At the r2SCAN+rVV10 with HSE06 band edges level, Se$_{Pb}$ in rock-salt PbSe shows a transition level ε(0/-2) measured from the VBM of 0.18 eV and a transition level ε(0/-2) measured down from the CBM of 0.54 eV.